Calculated properties

| compound | space group | measured | functional | result |
|---|---|---|---|---|
| Cu$_2$Se (dicopper selenide) | No. 12 | Cu2Se (phase not stated): cohesive energy = 3.34 eV per atom (heats of formation); Cu2Se (β, CaF2 type, Fm-3m): density = 6.75 g/cm³ | r²SCAN+rVV10 | hull distance 52 meV/atom; energy of cohesion 3.76 eV atom⁻¹; density of states at the Fermi level 0.14 per eV per atom; Sommerfeld constant without mass enhancement 0.99 mJ/(mol K²); crystallographic density D$_x$ 7.03 g/cm3 |
| Ir$_3$Zn$_2$ | No. 166 | - | r²SCAN | hull distance 50 meV/atom; energy of cohesion 5.01 eV atom⁻¹; density of states at the Fermi level 0.44 per eV per atom; Sommerfeld constant without mass enhancement 5.15 mJ/(mol K²); crystallographic density D$_x$ 16.89 g/cm3; formation energy E$_f$ calculated with spin–orbit coupling (SOC) -0.145 eV atom⁻¹ |
| BaIrZn$_3$ | No. 129 | - | r²SCAN | hull distance 0.0 meV/atom; energy of cohesion 3.11 eV atom⁻¹; density of states at the Fermi level 0.49 per eV per atom; Sommerfeld constant without mass enhancement 5.75 mJ/(mol K²); crystallographic density D$_x$ 7.56 g/cm3; formation energy E$_f$ calculated with spin–orbit coupling (SOC) -0.390 eV atom⁻¹ |
| ordered Hf$_{0.5}$Ti$_{0.5}$CuSi$_2$ | No. 99 | - | r²SCAN | hull distance 14 meV/atom; energy of cohesion 5.14 eV atom⁻¹; density of states at the Fermi level 0.41 per eV per atom; Sommerfeld constant without mass enhancement 3.84 mJ/(mol K²); crystallographic density D$_x$ 6.75 g/cm3; formation energy E$_f$ calculated with spin–orbit coupling (SOC) -0.450 eV atom⁻¹ |
| Sc$_3$Al$_5$ | No. 63 | - | r²SCAN | hull distance 53 meV/atom; energy of cohesion 4.22 eV atom⁻¹; density of states at the Fermi level 0.51 per eV per atom; Sommerfeld constant without mass enhancement 9.60 mJ/(mol K²); crystallographic density D$_x$ 3.00 g/cm3 |
| HfPdCuAl | No. 216 | - | r²SCAN | hull distance 15 meV/atom; energy of cohesion 5.09 eV atom⁻¹; density of states at the Fermi level 0.36 per eV per atom; Sommerfeld constant without mass enhancement 3.40 mJ/(mol K²); crystallographic density D$_x$ 10.04 g/cm3; formation energy E$_f$ calculated with spin–orbit coupling (SOC) -0.600 eV atom⁻¹ |
| La2Ag4Zn3Al | P-4m2 | - | r²SCAN | hull distance 61 meV/atom; energy of cohesion 3.01 eV atom⁻¹; density of states at the Fermi level 0.71 per eV per atom; Sommerfeld constant without mass enhancement 16.8 mJ/(mol K²); crystallographic density D$_x$ 7.34 g/cm3 |
| CaCoIrGe$_2$ | No. 119 | - | r²SCAN | hull distance 7 meV/atom; energy of cohesion 4.90 eV atom⁻¹; density of states at the Fermi level 0.30 per eV per atom; Sommerfeld constant without mass enhancement 3.55 mJ/(mol K²); crystallographic density D$_x$ 8.50 g/cm3; formation energy E$_f$ calculated with spin–orbit coupling (SOC) -0.553 eV atom⁻¹ |
| VMn$_3$Pd$_{12}$ | No. 123 | - | r²SCAN | hull distance 5 meV/atom; energy of cohesion 4.32 eV atom⁻¹; density of states at the Fermi level 0.79 per eV per atom; Sommerfeld constant without mass enhancement 29.8 mJ/(mol K²); crystallographic density D$_x$ 10.5 g/cm3 |
| Ag$_5$Au$_2$Zn | No. 55 | - | r²SCAN | hull distance 17 meV/atom; energy of cohesion 2.91 eV atom⁻¹; density of states at the Fermi level 0.28 per eV per atom; Sommerfeld constant without mass enhancement 5.20 mJ/(mol K²); crystallographic density D$_x$ 12.26 g/cm3; formation energy E$_f$ calculated with spin–orbit coupling (SOC) -0.077 eV atom⁻¹ |
| Sr$_8$Ga$_2$Ge | No. 12 | - | r²SCAN | hull distance 50 meV/atom; energy of cohesion 2.49 eV atom⁻¹; density of states at the Fermi level 0.39 per eV per atom; Sommerfeld constant without mass enhancement 10.0 mJ/(mol K²); crystallographic density D$_x$ 3.64 g/cm3 |
| La$_2$PtGe | No. 11 | - | r²SCAN | hull distance 36 meV/atom; energy of cohesion 5.45 eV atom⁻¹; density of states at the Fermi level 0.31 per eV per atom; Sommerfeld constant without mass enhancement 2.88 mJ/(mol K²); crystallographic density D$_x$ 8.46 g/cm3; formation energy E$_f$ calculated with spin–orbit coupling (SOC) -1.078 eV atom⁻¹ |